Calculated properties

## m-lithium zirconate
vdW-DF2 results
conventional cell volume: 260.2 Å³
number of formula units Z: 4

## Ni5O6 (space group C2/m)
r²SCAN results
unit-cell volume: 208.3 Å³
number of formula units Z: 2